Calculated properties

Task: estimate the r²SCAN result for amorphous Ni55Ir18P18Ta9 (remark: a learned potential made the glass).
Answer: DOS at the Fermi level 0.63 per eV per atom and unrenormalized Sommerfeld coefficient γ 1.8 ×10⁻⁴ k_B/K per atom

Task: estimate the PBEsol+DMFT result for Mo4ZnGeC2 (P-6m2).
Answer: Sommerfeld parameter γ 10.280 mJ/(mol K²)